DFT results

Compound & Space group & Functional & Result \\
\hline
rhombohedral Fe6Ni3TeO15 & R3c & r2SCAN+U & conventional cell volume (hexagonal axes) 1545 Å³; number of atoms in the cell 150; volume per atom 10.30 Å³ \\
cubic SrF2 & - & revPBE & conventional cell volume (Z = 4) 209.5 Å³ \\
orthorhombic CdP2H6Br2 & Cmcm & r2SCAN+D4 & conventional cell volume 769.1 Å³; number of formula units Z 4 \\
MnFePtNi5 & Imma & PET-OMat-S (machine-learned potential) & conventional cell volume (Z = 4) 379.7 Å³; volume per atom 11.87 Å³ \\
trigonal Cs3NaC2N2 & P-3m1 & r²SCAN & conventional cell volume 324.5 Å³; number of formula units Z 1 \\
CrB-type AlHf & - & r²SCAN & conventional cell volume 150.2 Å³; number of atoms in the cell 8; volume per atom 18.77 Å³ \\
orthorhombic La3MgN & Pmmm & HSE06 & conventional cell volume (5 atoms) 141.9 Å³; volume per atom 28.38 Å³ \\
tetragonal BaSO4 & I-42m & r²SCAN & conventional cell volume (Z = 2) 199.6 Å³ \\
orthorhombic MoMn2MgO6 & Ibca & r2SCAN+U & conventional cell volume 884.0 Å³; number of formula units Z 8 \\
orthorhombic CdSnO2 & Amm2 & PBE+D3(BJ) & conventional cell volume 133.7 Å³; number of atoms in the cell 8 \\
orthorhombic Ni2AuCa2 & Immm & AM05 & conventional cell volume (Z = 2) 188.6 Å³ \\
tetragonal RuHfSr2O6 & P4/mmm & PBE & conventional cell volume 132.9 Å³; number of formula units Z 1; volume per atom 13.29 Å³ \\
trigonal Al3SbAs2 & P3m1 & LDA & conventional cell volume 145.7 Å³; number of atoms in the cell 6; volume per atom 24.28 Å³ \\
Ni & Fm-3m & r²SCAN & conventional cell volume (4 atoms) 42.08 Å³; volume per atom 10.52 Å³ \\
orthorhombic Pd3Cs2Se4 & Fmmm & r2SCAN+rVV10 & conventional cell volume (36 atoms) 1016 Å³; volume per atom 28.22 Å³ \\
monoclinic Pd2Ca2TeSeO12 & C2 & MACE-MPA-0 (machine-learned potential) & conventional cell volume 473.9 Å³; number of atoms in the cell 36; volume per atom 13.16 Å³ \\